{"compound": "triclinic NbCaO4", "space_group": "P-1", "method": "r2SCAN meta-GGA", "electron Frohlich coupling": 4.03, "electron polaron binding [meV]": 306, "electron polaron mass [m_e]": 7.2, "mean longitudinal polar phonon [meV]": 72}